Simulation summary

With r2SCAN, from the optical spectrum, we obtain for DyNiAl (P-62m, No. 189) a plasma energy of the free electrons of 3.88 eV.